Calculations on CaFeF4 (C2/c) with r2SCAN+U yield a vibrational entropy S_vib at T = 50 K of 8.4 J/(mol K), a vibrational entropy S_vib at T = 100 K of 36.6 J/(mol K), a vibrational entropy S_vib at T = 200 K of 98.4 J/(mol K), a vibrational entropy S_vib at T = 298 K of 147.0 J/(mol K), a vibrational entropy S_vib at T = 600 K of 243.6 J/(mol K) and a vibrational entropy S_vib at T = 1000 K of 318.6 J/(mol K).